DFT results

Rb2Sr2NF3 (R-3m, rhombohedral) | r2SCAN+rVV10 | volume of the unit cell (hexagonal axes): 478.8 Å³ | number of formula units Z: 3
HfPtZn2 (Fm-3m, cubic) | DFT (r2SCAN) | conventional cell volume: 245.2 Å³ | number of atoms in the cell: 16